DFT results

We ran r²SCAN+rVV10 on Na2LaBiTe4 in P2/m and found that its valence-band separation Ev1 − Ev2 is 0.07 eV.
When La2Ag2Al in C2/m is calculated with r2SCAN, the formation energy from the elements is -0.32 eV per atom.
When TaC in P6_3/mmc is calculated with r²SCAN, harmonic, the min. optical phonon freq. at Γ (DFT-r2SCAN, neg. if imag.) is 65 cm^-1, the highest zone-centre mode frequency from r²SCAN, neglecting LO–TO splitting is 733 cm^-1, the lowest phonon frequency at cell-doubling wave vectors from r2SCAN (negative values denote imaginary modes) is 53 cm^-1, the r2SCAN most negative phonon frequency (0 if no imaginary modes) is 0 cm^-1, the maximum phonon frequency (r2SCAN) is 733 cm^-1 and the r²SCAN mean phonon frequency is 389 cm^-1.
We ran r2SCAN on the (11-20) surface plane of MgZrO3 in R3c (O-terminated, with 2 O beneath) and found that its filled surface-state position with respect to the VB maximum is 0.74 eV, its surface LUMO depth below the bulk conduction band minimum is 0.21 eV and its scalar surface stress ½ Tr f (positive if tensile) is 0.5 N/m.
When CaCu2F8 in I422 is calculated with r2SCAN, the stiffness matrix element C11 is 42.1 GPa, the stiffness matrix element C12 is 40.5 GPa, the stiffness matrix element C13 is 27.3 GPa, the stiffness matrix element C33 is 82.2 GPa, the stiffness matrix element C44 is 2.2 GPa and the stiffness matrix element C66 is 25.9 GPa.
When CaCoNi3O8 in R-3m is calculated with WC, the net spin moment is 0.07 Bohr magnetons per atom.
When fluorine on the sulfur site in ordered Hg0.75Cd0.25S in Pmn2_1 (lattice site 2a (0 0.83 0.13), growth environment most favourable for its incorporation) is calculated with r²SCAN+rVV10 with HSE06 band edges, the formation energy (EF = Eg/2) is 0.51 eV.
We ran PBEsol on the (11-22) surface plane of MgVMo3N6 in P-6c2 and found that its surface energy σ is 2.22 J m⁻².